First-principles data

r2SCAN meta-GGA predicts that BaFe2Al9 (P6/mmm) has a theoretical density of 3.76 g/cm³. Measurements on it find a density of 3.64 g/cm³ (single crystal, measured density).
r2SCAN meta-GGA gives CuMn3S8Sn2 (R3m) a vib. free energy (50 K) of 35 meV atom⁻¹, a vib. free energy (100 K) of 31 meV atom⁻¹, a vib. free energy (200 K) of 14 meV atom⁻¹, a vib. free energy (298 K) of -13 meV atom⁻¹, a vib. free energy (600 K) of -140 meV atom⁻¹ and a vib. free energy (1000 K) of -367 meV atom⁻¹.